Computed values

InGaAs₂ [Pmn2₁] / r2SCAN+rVV10 / conventional cell volume (8 atoms) 201.4 Å³